Simulation summary

Task: estimate the PBEsol+DMFT result for WMoCuAl9 (P312).
Answer: electronic specific heat coefficient 19.22 mJ/(mol K²)

Task: estimate the PBEsol+DMFT result for La₂TiZnAs₂O₂ (P4̄m2) (-0.75% uniaxial strain along [100]).
Answer: electronic specific heat coefficient 13.024 mJ/(mol K²)

Task: estimate the PBEsol+DMFT result for TiCrNi₆ (Pmm2).
Answer: electronic specific heat coefficient 37.696 mJ/(mol K²)

Task: estimate the PBEsol+DMFT result for LiTiSe₂ (P3̄m1) (at 4 GPa).
Answer: electronic specific heat coefficient 7.412 mJ/(mol K²)

Task: estimate the PBEsol+DMFT result for CaNi₂P₄ (Fddd).
Answer: electronic specific heat coefficient 6.601 mJ/(mol K²)

Q: What does PBEsol+DMFT give for Mg₃HfNi₄ (P4/mmm)?
A: The electronic specific heat coefficient is 14.416 mJ/(mol K²).

Task: estimate the PBEsol+DMFT result for Ti₂GaGe₃ (Amm2).
Answer: electronic specific heat coefficient 5.040 mJ/(mol K²)

Task: estimate the PBEsol+DMFT result for the (001) surface of Co5Se8 (F-43m) (4.8 Å film).
Answer: electronic specific heat coefficient 23.07 mJ/(mol K²)

Task: estimate the PBEsol+DMFT result for Ti₄Co₃Pd (C2/m).
Answer: electronic specific heat coefficient 34.920 mJ/(mol K²)

Q: What does PBEsol+DMFT give for TaTiCo₆ (Pmm2) (+1% biaxial strain in the (001) plane)?
A: The electronic specific heat coefficient is 39.760 mJ/(mol K²).

Task: estimate the PBEsol+DMFT result for Co₂NiZnN (P4/mmm).
Answer: electronic specific heat coefficient 35.350 mJ/(mol K²)

Q: What does PBEsol+DMFT give for Ti₂CoN (Cmcm)?
A: The electronic specific heat coefficient is 8.572 mJ/(mol K²).